Calculated properties

DFT-r2SCAN predicts that Li₆PdSn (Fm3̄m, #225) has a theoretical density of 3.35 g/cm3, an E_compound − E_competing phases of 121 meV per atom, an E_coh of 2.36 eV per atom and a density of states at the Fermi level of 0.34 per eV per atom.
DFT-PBE predicts that magnesium metasilicate (C2/m, #12) has a separation of the closest pair of atoms of 1.604 Å.
HSE06@PBE predicts that the (101̄0) facet of wurtzite silicon carbide (H-passivated thin film, t = 21.4 Å) has a CBM depth below vacuum of 2.1 eV.
r2SCAN+rVV10 predicts that ZnGe2As2S2 (P-3m1) has a theoretical density of 4.62 g/cm3, an E_compound − E_competing phases of 73 meV per atom and an E_coh of 3.48 eV per atom.
r2SCAN+rVV10 predicts that PbZnTe₂ (R3m, #160) has a V/N of 32 Å3/atom.
DFT-PBEsol predicts that copper aluminum diselenide (R3̄m, #166) has a calculated E_g of 0.9 eV. In the lab, CuAlSe2 (I-42d) shows a band gap of 2.7 eV.
DFT-r2SCAN gives Li₅P (P6/mmm, #191) a V/N of 14 Å3/atom.
DFT-r2SCAN gives ZrTa₃C₄ (Pmmm, #47) a density of states within about 0.2 eV of the Fermi energy of 0.306 states/eV per atom.
DFT-PBE predicts that TaAl₂B₆ (P6/mmm, #191) (nonmagnetic calculation) has a theoretical density of 6.27 g/cm3, an E_coh of 6.08 eV per atom and a density of states at the Fermi level of 0.14 per eV per atom.
DD-RSH-CAM with spin-orbit coupling predicts that Li₂CdGeO₄ (I4̄2m, #121) has a calculated energy by which the lowest direct gap exceeds the band gap with the DD-RSH-CAM functional of 0.18 eV.
r2SCAN+U gives ZrVF6 (R-3) a highest magnetic moment on any atom of 2.26 μ_B, a magnetization of 0.00 T and a magnetic energy difference ΔE = E_other − E_FM (lowest-energy other order) of -3.2 meV per magnetic atom.
PBE0@PBE predicts that Cs2GeF6 (Fm-3m) has a calculated E_g (direct) of 9.090 eV.